Nb2Co5GaB2 (space group P4/mbm); r²SCAN; magnetic moment 4.18 μB per formula unit
hexagonal Mn3Sn (space group P63/mmc); HSE (remark: other calculations of this phase find no net moment); magnetic moment 12.64 μB per formula unit